Simulation summary

r2SCAN meta-GGA run on CFN2Sc in #10 finished: magnetic moment = 0.00 μB/formula unit
r2SCAN+rVV10 run on lutetium oxide iodide in #129 finished: magnetic moment = 0.00 μB/formula unit
r2SCAN meta-GGA run on AlAs4CuSn2 in #82 finished: magnetic moment = 0.00 μB/formula unit
r2SCAN+rVV10 run on I6Si2V in #12 (remark: another spin order may be lower) finished: magnetic moment = 3.00 μB/formula unit
DFT (PBEsol) run on LiSr2Mg7P2 in P4/nmm finished: magnetic moment = 0.00 μB/formula unit
r2SCAN+D4 run on Ge5S6 in #166 finished: magnetic moment = 0.00 μB/formula unit
r2SCAN+rVV10 run on Cs3Np2PaTe6 in #12 finished: magnetic moment = 10.00 μB/formula unit
DFT (PBEsol) run on Au6Co in #166 (remark: another spin order may be lower) finished: magnetic moment = 1.80 μB/formula unit
r2SCAN meta-GGA run on Cs2Cu3S4 in Fmmm finished: magnetic moment = 0.00 μB/formula unit
HSE06 hybrid DFT run on CuNaSe in #216 finished: magnetic moment = 0.00 μB/formula unit
r2SCAN meta-GGA run on MgAl6Si3C6O4 in C2 finished: magnetic moment = 0.00 μB/formula unit
r2SCAN meta-GGA run on BaCaFeO6Sr in #119 (remark: another spin order may be lower) finished: magnetic moment = 4.0 μB/formula unit
r2SCAN meta-GGA run on LiSbO3 in Pnna finished: magnetic moment = 0.00 μB/formula unit
r2SCAN+U run on TiW18O38 in C2/m finished: magnetic moment = 0.00 μB/formula unit
EV93 run on HoSF in P4/nmm (remark: other calculations of this phase find no net moment) finished: magnetic moment = 4.00 μB/formula unit
LDA (VWN) run on MnFeGe in Pmmn (remark: other calculations of this phase find no net moment) finished: magnetic moment = 4.63 μB/formula unit
r2SCAN meta-GGA run on CsTc(PO4)2 in R-3 finished: magnetic moment = 2.00 μB/formula unit
r2SCAN+rVV10 run on Ac2SnO2 in I4/mmm finished: magnetic moment = 0.00 μB/formula unit
r2SCAN meta-GGA run on ZrO(ClO2)2 in C2 finished: magnetic moment = 0.00 μB/formula unit
r2SCAN meta-GGA run on BiMg2O4 in Fd-3m finished: magnetic moment = 0.00 μB/formula unit
r2SCAN meta-GGA run on 24R-carborundum finished: magnetic moment = 0.00 μB/formula unit
HSEsol run on Cu8In7CrSe8S8 in C2 finished: magnetic moment = 3.00 μB/formula unit
r2SCAN meta-GGA run on Fe5N6Sn in #12 (remark: another spin order may be lower) finished: magnetic moment = 15.44 μB/formula unit
r2SCAN meta-GGA run on Ni3Sr in #166 finished: magnetic moment = 1.06 μB/formula unit
r2SCAN+D4 run on Br3CdLi in #156 finished: magnetic moment = 0.00 μB/formula unit
r2SCAN+rVV10 run on CuC4N2H4Cl2 in #12 (remark: the magnetic order is undecided) finished: magnetic moment = 1.00 μB/formula unit
r2SCAN meta-GGA run on Ni2O4Pt in #65 finished: magnetic moment = 0.00 μB/formula unit
r2SCAN meta-GGA run on marcasite-type nickel diselenide in #58 finished: magnetic moment = 0.00 μB/formula unit
HSE06 hybrid DFT run on Cu2NiRh in #25 (remark: another spin order may be lower) finished: magnetic moment = 1.86 μB/formula unit
r2SCAN meta-GGA run on O4RaSe in #88 finished: magnetic moment = 0.00 μB/formula unit
r2SCAN meta-GGA run on F3KPd in #221 finished: magnetic moment = 0.00 μB/formula unit
r2SCAN+rVV10 run on barium titanium borate in #167 finished: magnetic moment = 0.00 μB/formula unit